Ni₂MgB₂ in No. 139 by r2SCAN → cell volume (10 atoms) 97.60 Å³, volume per atom 9.760 Å³
FeSc7Cl12 in R-3 by r2SCAN → cell volume (hexagonal axes, 60 atoms) 1407 Å³, volume per atom 23.45 Å³